First-principles data

Task: estimate the r2SCAN+U fit to orders result for SrCrF4 (I4/mcm).
Answer: magnon bandwidth from energy mapping 2 meV, Weiss temperature θ from a fit to spin-configuration energies 8 K and spin stiffness D (fit to magnetic orderings) 2 meV Å²